| Formula | Space group | Functional | Remark | Result |
|---|---|---|---|---|
| Cd2SSe | P4/mmm | r2SCAN+D4 | - | cell volume V 85.51 Å³; number of formula units Z 1 |
| ZrPt2Ni | No. 139 | r2SCAN meta-GGA | - | cell volume V (8 atoms) 122.8 Å³ |
| LaBiO2Br2 | No. 99 | DFT (PBEsol) | - | cell volume V (6 atoms) 123.3 Å³; volume per atom 20.54 Å³ |
| LaY(BO3)2 | P21/c | r2SCAN meta-GGA | - | cell volume V (Z = 4) 468.0 Å³ |
| TaNbC2 | No. 166 | r2SCAN meta-GGA | - | cell volume V (hexagonal axes) 134.2 Å³; number of atoms in the cell 12 |
| In2GaAsP2 | No. 119 | r2SCAN-L | - | cell volume V 297.7 Å³; number of formula units Z 2 |
| Nb2Mo2S5Se3 | No. 156 | r2SCAN+D3(BJ) | - | cell volume V 234.7 Å³; number of formula units Z 1 |
| HfWO4 | No. 109 | r2SCAN+rVV10 | - | cell volume V (24 atoms) 282.7 Å³; volume per atom 11.78 Å³ |
| Mg15Cd | No. 187 | r2SCAN meta-GGA | - | cell volume V 357.0 Å³; number of formula units Z 1; volume per atom 22.31 Å³ |
| Gd2YZn6Al6 | No. 69 | MACE-MPA-0 (machine-learned potential) | - | cell volume V 1127 Å³; number of atoms in the cell 60 |
| Zr4CdAg | No. 123 | HSE06 hybrid DFT | - | cell volume V 132.1 Å³; number of atoms in the cell 6 |
| MgZnGe2O6 | No. 146 | DFT (PBE) | - | cell volume V (hexagonal axes, 30 atoms) 306.5 Å³ |
| CsTi2Br9 | No. 13 | r2SCAN+rVV10 | - | cell volume V (Z = 2) 740.2 Å³ |
| Zr3VCN3 | P4/mmm | MS-PBEl | not the ground state | cell volume V (Z = 1) 93.97 Å³ |
| V3Te4 | No. 176 | DFT (PBEsol) | - | cell volume V (14 atoms) 311.8 Å³; volume per atom 22.27 Å³ |
| calcite-type VBO3 | - | rVV10 | - | cell volume V (hexagonal axes) 274.8 Å³; number of formula units Z 6 |
| AuTaN2 | No. 166 | r2SCAN meta-GGA | - | cell volume V (hexagonal axes, 12 atoms) 160.3 Å³ |
| NaCl-type CsF | - | SCAN | - | cell volume V 214.5 Å³; number of atoms in the cell 8 |
| TiSiC2 | R3m | MACE-MPA-0 (machine-learned potential) | - | cell volume V (hexagonal axes, Z = 3) 141.4 Å³ |
| CaAg2 | No. 74 | DFT-LDA | - | cell volume V 257.7 Å³; number of atoms in the cell 12; volume per atom 21.47 Å³ |
| InGaAl3As5 | No. 44 | r2SCAN meta-GGA | - | cell volume V 477.8 Å³; number of formula units Z 2 |
| Heusler LiPd2Ge | Fm-3m | revPBE+D3 | - | cell volume V (Z = 4) 209.0 Å³ |
| LiEuCdIn | No. 216 | r2SCAN meta-GGA | - | cell volume V (Z = 4) 375.7 Å³ |
| PbSn2F6 | No. 2 | r2SCAN meta-GGA | - | cell volume V 170.7 Å³; number of atoms in the cell 9 |
| Cu2Sb3 | R-3c | r2SCAN meta-GGA | - | cell volume V (hexagonal axes) 647.4 Å³; number of atoms in the cell 30; volume per atom 21.58 Å³ |
| Mg3ZnSn2O8 | No. 166 | r2SCAN meta-GGA | - | cell volume V (hexagonal axes, 42 atoms) 475.4 Å³; volume per atom 11.32 Å³ |
| V5CoB12 | P6/mmm | r2SCAN meta-GGA | - | cell volume V 137.7 Å³; number of atoms in the cell 18 |
| Ni3Fe | No. 59 | DFT (PBE) | - | cell volume V 89.17 Å³; number of formula units Z 2 |
| NaTe3 | No. 165 | r2SCAN+rVV10 | - | cell volume V 1535 Å³; number of formula units Z 12; volume per atom 31.98 Å³ |
| MnNiS2O8 | No. 164 | HSE06 hybrid DFT | - | cell volume V (12 atoms) 139.5 Å³ |
| Y11Al2Ge8 | No. 139 | r2SCAN meta-GGA | - | cell volume V (Z = 4) 1980 Å³; volume per atom 23.57 Å³ |
| CsTlHfO3 | Ama2 | r2SCAN meta-GGA | - | cell volume V 484.1 Å³; number of atoms in the cell 24 |